First-principles data

vdW-DF-cx gives Sn5SSe3Te in I4mm a unit cell volume of 559.9 Å³, a number of atoms in the cell of 20 and a volume per atom of 27.99 Å³.
DFT-r2SCAN predicts that Bi₂Fe₂Al₂O₉ in No. 55 has a conventional cell volume (Z = 2) of 388.5 Å³.
DFT-PBEsol predicts that MoN in Cmcm has a cell volume V (Z = 8) of 157.0 Å³.
DFT-r2SCAN gives Sn2Ge4Si3C3 in Cm a unit-cell volume of 431.8 Å³ and a number of formula units Z of 2.
r²SCAN+rVV10 gives K₂Tl₁₂O₇ in No. 147 a unit cell volume (21 atoms) of 477.3 Å³.
DFT-PBEsol predicts that ScZr₂Pd₂ in No. 139 has a cell volume V of 186.4 Å³ and a number of atoms in the cell of 10.
DFT-r2SCAN predicts that Ti₄O₄N in No. 87 has a volume of the unit cell (Z = 2) of 182.0 Å³ and a volume per atom of 10.11 Å³.
PW91 gives zinc-blende GaP a volume of the conventional unit cell (Z = 4) of 169.9 Å³.
AM05 gives ZrHfPt in P4/nmm a unit cell volume of 114.0 Å³ and a number of formula units Z of 2.
DFT-r2SCAN gives YAuAl2 in Cmcm a unit cell volume (16 atoms) of 309.0 Å³.
DFT-HSE06 predicts that Pb₃Bi(PO₄)₃ in No. 9 has a unit cell volume (Z = 4) of 1153 Å³.
DFT-r2SCAN gives CaWO4 in I41/a a volume of the conventional unit cell of 314.1 Å³, a number of atoms in the cell of 24 and a volume per atom of 13.09 Å³.
DFT-r2SCAN predicts that Co₃Ni₂Si₁₀ in No. 71 has a volume of the unit cell of 378.2 Å³, a number of formula units Z of 2 and a volume per atom of 12.61 Å³.
DFT-r2SCAN gives Ca₂IrPtN in No. 123 a cell volume (5 atoms) of 92.75 Å³.
TM predicts that ScAlPAs in No. 109 has a unit cell volume of 292.6 Å³ and a number of formula units Z of 4.
PBE+D3(BJ) gives HgZnSeTe in No. 156 a cell volume of 117.0 Å³ and a number of atoms in the cell of 4.
HSE12s predicts that TaNb₂W₄Mo in No. 166 has a unit-cell volume (hexagonal axes, 24 atoms) of 392.3 Å³ and a volume per atom of 16.35 Å³.
DFT-HSE06 predicts that Ca2CdZnSe4 in Pmm2 has a volume of the unit cell of 244.0 Å³ and a number of formula units Z of 1.
DFT-PBEsol gives PuCl₃ in No. 176 a unit cell volume (8 atoms) of 191.1 Å³ and a volume per atom of 23.89 Å³.
r²SCAN-L predicts that La₂NAs in No. 123 has a unit cell volume (Z = 1) of 98.18 Å³.
r²SCAN+U gives Ni₂(PO₄)Cl in No. 141 a cell volume V of 400.0 Å³ and a number of atoms in the cell of 32.
PET-OMat-S (machine-learned potential) predicts that MgMoSe₄ in No. 13 has a volume of the unit cell of 286.4 Å³ and a number of formula units Z of 2.
r²SCAN+rVV10 gives Rb₃Al₁₁O₁₈ in No. 164 a unit cell volume of 377.6 Å³ and a number of formula units Z of 1.
DFT-r2SCAN gives CaCdPb in No. 189 a unit cell volume (9 atoms) of 250.2 Å³.
EAM (force field) gives MoCo3 in I4/mmm a unit cell volume (8 atoms) of 98.47 Å³.
r²SCAN+rVV10 gives Rb₃As₂Cl₉ in No. 164 a unit-cell volume of 386.7 Å³ and a number of atoms in the cell of 14.
DFT-PBEsol gives HgPb3S3Se in R3m a cell volume (hexagonal axes, Z = 3) of 597.0 Å³.
DFT-HSE06 gives ordered Hf₀.₅Zr₁.₅Pd in No. 99 a unit cell volume of 119.1 Å³ and a number of atoms in the cell of 6.
r²SCAN+rVV10 gives C₇H₁₄ClN₁₀O₆Sm in No. 2 a unit-cell volume of 739.4 Å³, a number of atoms in the cell of 78 and a volume per atom of 9.480 Å³.
DFT-HSE06 predicts that Sc₂Ir₃In₂ in No. 160 has a unit-cell volume (hexagonal axes, Z = 3) of 386.3 Å³.
EAM (force field) gives CoPt₄Pd in No. 123 a unit cell volume of 85.41 Å³, a number of atoms in the cell of 6 and a volume per atom of 14.23 Å³.
r²SCAN+rVV10 gives PaBr₂Cl in No. 44 a volume of the unit cell (Z = 2) of 240.6 Å³.